DFT results

r2SCAN, harmonic, at constant volume gives Rb2NaBiF6 (P2_1/c, monoclinic) (element: F) a Cv (r2SCAN, harmonic, T = 298 K) of 232 J/(mol K).
PBEsol+DMFT gives Sc3Co2Pd (P4/mmm, tetragonal) a γ of 17.772 mJ/(mol K²).